- MnSc$_2$SnO$_6$ [R3]: r2SCAN+U avg. on-site spring constant k of Mn 133 N/m, avg. on-site spring constant k of Sc 247 N/m, avg. on-site spring constant k of Sn 413 N/m, avg. on-site spring constant k of O 190 N/m